KLaVO4 (P4/nmm) / r2SCAN+rVV10 / magnetic moment: 0.00 μB per formula unit
cubic Fr2MoAgBr6 (Fm-3m) / r2SCANh (remark: another spin order may be lower) / total magnetic moment: 3.0 μB/formula unit
NaZnP (P4/nmm) / r2SCAN / net moment: 0.00 μB/formula unit
cubic Ba2CoOsO6 (Fm-3m) / PBEsol (remark: not the ground state) / magnetic moment per formula unit: 3.94 μB
trigonal NiZrTe2 (P-3m1) / r2SCAN / magnetic moment: 0.00 μB/formula unit
orthorhombic CdMn2NAs (Cmcm) / HSE06 / magnetic moment per formula unit: 0.00 μB
monoclinic Be2Ge3O8 (C2/m) / r2SCAN / total magnetic moment: 0.00 μB per formula unit
trigonal RbPbNpCl6 (P-31c) / r2SCAN+U / magnetic moment per formula unit: 4.00 μB
orthorhombic LaMnIn (Imma) / r2SCAN / magnetic moment per formula unit: 0.00 μB
α-GaF3 / r2SCAN+rVV10 / total spin moment per formula unit: 0.00 μB
RbTlS2 (I4/mcm) / r2SCAN+rVV10 / net moment: 0.00 μB/formula unit
La2NiMnO6 (P321) / r2SCAN+U / total magnetic moment: 0.00 μB/formula unit
α-PdBi2 (C2/m) / r2SCAN+rVV10 / magnetic moment: 0.00 μB per formula unit
monoclinic RbO3 (P2_1) / r2SCAN+rVV10 (remark: the magnetic order is undecided) / magnetic moment: 0.00 μB per formula unit
orthorhombic FeGaIn (Pmmm) / rMS-RPBEl (remark: another spin order may be lower) / total magnetic moment: 1.48 μB/formula unit
tetragonal LaRh2Si2 (I4/mmm) / r2SCAN+rVV10 / magnetic moment: 0.00 μB per formula unit
SrEu2(AsO4)2 (R-3m) / r2SCAN / magnetic moment: 14.00 μB/formula unit
tetragonal Mn6CoNi (P4/mmm) / r2SCAN / net magnetic moment: 7.00 μB/formula unit
tetragonal Fe2Co3Pd3 (P-4m2) / PBEsol (remark: another spin order may be lower) / magnetic moment: 11.84 μB/formula unit
cubic Ba2TiSnO6 (Fm-3m) / r2SCAN / total spin moment: 0.00 μB per formula unit
trigonal Eu2IF3 (P-3m1) / r2SCAN+rVV10 / net moment: 14.00 μB/formula unit
hexagonal WRe3N (P6_3mc) / r2SCAN / total magnetic moment per formula unit: 0.00 μB
cubic V6SnAs (Pm-3) / r2SCAN / total magnetic moment: 0.00 μB/formula unit
rhombohedral W2Au2C (R-3m) / r2SCAN / magnetic moment per formula unit: 0.00 μB
orthorhombic Mn5Cu (Cmmm) / vdW-DF (remark: doubtful: the run may have ended in a false, metastable or unconverged electronic or spin state) / total spin moment per formula unit: 0.01 μB
monoclinic Sr2Pt2Ga (C2/c) / r2SCAN / magnetic moment per formula unit: 0.00 μB
cubic Tm2Ge2O7 (Fd-3m) / r2SCAN (remark: 4f moments left out) / magnetic moment per formula unit: 0.00 μB
trigonal LiPtCu (P3m1) / PBE / total magnetic moment: 0.00 μB/formula unit
RbUS4 (C2/c) / r2SCAN+rVV10 / net magnetic moment: 0.00 μB per formula unit
cubic Ba2CrTcO6 (Fm-3m) / r2SCAN+U / total magnetic moment: 1.0 μB per formula unit
monoclinic FePd3B4 (Pm) / PBEsol (remark: another spin order may be lower) / magnetic moment per formula unit: 0.96 μB
tetragonal Y2Mn3CoSn4 (P-4m2) / PBEsol (remark: another spin order may be lower) / magnetic moment: 7.40 μB per formula unit